DFT results

[r2SCAN+rVV10 with HSE06 band edges] SrSb2O6(11-20) (P-31m)/TaBO4(110) (I4_1/amd) heterojunction: valence offset (film less substrate) = -0.950 eV, conduction offset (film less substrate) = -1.39 eV
[DFT-r2SCAN] Mo2IrB2 (Immm): states at the Fermi level per eV per atom of its element (Mo 4d) = 0.74, states at the Fermi level per eV per atom of its element (Ir 5d) = 0.53, states at the Fermi level per eV per atom of its element (B 2p) = 0.078
[DFT-r2SCAN] Co1 Si1 Zr1 (P4/nmm, no. 129) (remark: metallic, and in good metals electrons carry most of the heat): bulk over shear modulus = 1.42, longitudinal sound speed = 6.62 km/s, transverse sound speed = 3.99 km/s, mean sound speed = 4.42 km/s, Debye temperature = 534 K, minimum lattice thermal conductivity = 1.3 W/(m K)
[PET-MAD-S 1.6 (machine-learned potential)] K6Cu2IBr3 (C2): lowest optical phonon at the zone centre (negative if imaginary) = 40.68 cm⁻¹
[DFT-r2SCAN] cubic barium titanate (Pm-3m, no. 221): formation energy = -3.40 eV per atom [lab value: BaTiO3 (P4mm): formation enthalpy -394.8 kcal/mol]
[DFT-HSE06] 2H-WSe2 (P63/mmc), Cl on Se's site next to a vacancy of W (remark: another spin is within 0.1 eV): net spin moment (charge 0) = 1 μB, net spin moment (charge -1) = 0 μB, net spin moment (charge -2) = 1 μB
[DFT-r2SCAN] Ag2 In1 La5 (I4/mcm, no. 140): shear modulus = 14.0 GPa, Young's modulus = 37.7 GPa, Poisson ratio = 0.35, density = 6.77 g/cm³, hydrostatic bulk modulus = 40.8 GPa, universal anisotropy index = 0.45
[DFT-r2SCAN] Np3 Si1 (I4/mmm, no. 139): net magnetic moment = 0.00 μB per atom
[DFT-HSE06] Ag2TiTeO6 (R3): calculated band gap = 2.40 eV
[r2SCAN+rVV10] CuGaTeSe (I212121): field gradient Vzz (Cu) = -0.64 ×10²¹ V/m², field gradient's asymmetry (Cu) = 0.90, quadrupole coupling size (Cu) = 3.40 MHz, highest NQR line (Cu) = 1.92 MHz, field gradient Vzz (Ga) = -1.20 ×10²¹ V/m², field gradient's asymmetry (Ga) = 0.75
[DFT-HSE06] ordered LiTa0.125Nb0.875O3 (R3, no. 146), interstitial hydrogen atom: zero phonon line (hole capture at charge 0) = 4.34 eV, relaxation energy (hole capture at charge 0) = 0.83 eV, mean phonon energy (hole capture at charge 0) = 90 meV, lower bound on the Huang Rhys factor (hole capture at charge 0) = 9.2, classical barrier to nonradiative capture (hole capture at charge 0) = 3.73 eV, emission peak if radiative (hole capture at charge 0) = 3.51 eV
[DFT-r2SCAN] Ir3 Mn2 Mo1 (C2/m, no. 12) (remark: not the ground state; doubtful: a reported test of magnetic order or of stability may not show what is said of it): largest spin moment on one atom = 3.135 μB